Computed values

At the r2SCAN meta-GGA level, Ho$_{4}$BiS$_{2}$ [Cmcm] shows a unit cell volume of 685.4 Å³ and a number of atoms in the cell of 28.
At the PBEsol+D3(BJ) level, ordered Ga$_{0.5}$Al$_{0.5}$As$_{0.5}$Sb$_{0.5}$ [Pmc2$_{1}$] shows a volume of the unit cell (8 atoms) of 200.3 Å³.
At the r2SCAN+SOC level, Ca$_{5}$Cd$_{4}$Al [P4/mmm] shows a cell volume V (10 atoms) of 273.8 Å³ and a volume per atom of 27.38 Å³.
At the vdW-DF-cx level, Cs$_{2}$MgZnAg$_{2}$Se$_{4}$ [C222] shows a unit-cell volume of 570.7 Å³ and a number of formula units Z of 2.